Simulation summary

1. MgSe2O7 (space group P-1): r²SCAN vibrational contribution to the free energy at 50 K 77 meV per atom, vibrational contribution to the free energy at 100 K 75 meV per atom, vibrational contribution to the free energy at 200 K 65 meV per atom, vibrational contribution to the free energy at 298 K 48 meV per atom, vibrational contribution to the free energy at 600 K -39 meV per atom, vibrational contribution to the free energy at 1000 K -207 meV per atom
2. InFeBa2O5 (space group Cmc21, No. 36): r2SCAN+U vibrational contribution to the free energy at 50 K 50 meV per atom, vibrational contribution to the free energy at 100 K 47 meV per atom, vibrational contribution to the free energy at 200 K 33 meV per atom, vibrational contribution to the free energy at 298 K 10 meV per atom, vibrational contribution to the free energy at 600 K -99 meV per atom, vibrational contribution to the free energy at 1000 K -301 meV per atom
3. RbCaBr3 (space group Pnma): r2SCAN+rVV10 vibrational contribution to the free energy at 50 K 17 meV per atom, vibrational contribution to the free energy at 100 K 8 meV per atom, vibrational contribution to the free energy at 200 K -25 meV per atom, vibrational contribution to the free energy at 298 K -69 meV per atom, vibrational contribution to the free energy at 600 K -250 meV per atom, vibrational contribution to the free energy at 1000 K -548 meV per atom
4. RuLi4H6 (space group R-3c, No. 167): r²SCAN vibrational contribution to the free energy at 50 K 129 meV per atom, vibrational contribution to the free energy at 100 K 129 meV per atom, vibrational contribution to the free energy at 200 K 123 meV per atom, vibrational contribution to the free energy at 298 K 113 meV per atom, vibrational contribution to the free energy at 600 K 56 meV per atom, vibrational contribution to the free energy at 1000 K -65 meV per atom
5. CsLi2(OH)3 (space group P21/m): r²SCAN vibrational contribution to the free energy at 50 K 139 meV per atom, vibrational contribution to the free energy at 100 K 137 meV per atom, vibrational contribution to the free energy at 200 K 127 meV per atom, vibrational contribution to the free energy at 298 K 111 meV per atom, vibrational contribution to the free energy at 600 K 30 meV per atom, vibrational contribution to the free energy at 1000 K -125 meV per atom
6. MgSi16O32 (space group P2/m): r²SCAN vibrational contribution to the free energy at 50 K 102 meV per atom, vibrational contribution to the free energy at 100 K 101 meV per atom, vibrational contribution to the free energy at 200 K 93 meV per atom, vibrational contribution to the free energy at 298 K 80 meV per atom, vibrational contribution to the free energy at 600 K 11 meV per atom, vibrational contribution to the free energy at 1000 K -131 meV per atom
7. NiGaS2 (space group I212121): r²SCAN vibrational contribution to the free energy at 50 K 41 meV per atom, vibrational contribution to the free energy at 100 K 38 meV per atom, vibrational contribution to the free energy at 200 K 23 meV per atom, vibrational contribution to the free energy at 298 K -2 meV per atom, vibrational contribution to the free energy at 600 K -119 meV per atom, vibrational contribution to the free energy at 1000 K -334 meV per atom
8. FeTiTe (space group F-43m): r²SCAN vibrational contribution to the free energy at 50 K 40 meV per atom, vibrational contribution to the free energy at 100 K 38 meV per atom, vibrational contribution to the free energy at 200 K 25 meV per atom, vibrational contribution to the free energy at 298 K 2 meV per atom, vibrational contribution to the free energy at 600 K -110 meV per atom, vibrational contribution to the free energy at 1000 K -318 meV per atom
9. Sr6N2Te3 (space group R-3c): r2SCAN+rVV10 vibrational contribution to the free energy at 50 K 27 meV per atom, vibrational contribution to the free energy at 100 K 22 meV per atom, vibrational contribution to the free energy at 200 K -2 meV per atom, vibrational contribution to the free energy at 298 K -37 meV per atom, vibrational contribution to the free energy at 600 K -186 meV per atom, vibrational contribution to the free energy at 1000 K -444 meV per atom
10. Al5Pd4Ti (space group P4/mmm, No. 123): r²SCAN vibrational contribution to the free energy at 50 K 36 meV per atom, vibrational contribution to the free energy at 100 K 33 meV per atom, vibrational contribution to the free energy at 200 K 17 meV per atom, vibrational contribution to the free energy at 298 K -10 meV per atom, vibrational contribution to the free energy at 600 K -134 meV per atom, vibrational contribution to the free energy at 1000 K -357 meV per atom
11. Mg2NiWO6 (space group R3): r2SCAN+U vibrational contribution to the free energy at 50 K 71 meV per atom, vibrational contribution to the free energy at 100 K 70 meV per atom, vibrational contribution to the free energy at 200 K 64 meV per atom, vibrational contribution to the free energy at 298 K 50 meV per atom, vibrational contribution to the free energy at 600 K -28 meV per atom, vibrational contribution to the free energy at 1000 K -186 meV per atom
12. rubidium fluorosilicate (Rb2SiF6) (space group Fm-3m, No. 225): r²SCAN vibrational contribution to the free energy at 50 K 56 meV per atom, vibrational contribution to the free energy at 100 K 52 meV per atom, vibrational contribution to the free energy at 200 K 36 meV per atom, vibrational contribution to the free energy at 298 K 12 meV per atom, vibrational contribution to the free energy at 600 K -100 meV per atom, vibrational contribution to the free energy at 1000 K -305 meV per atom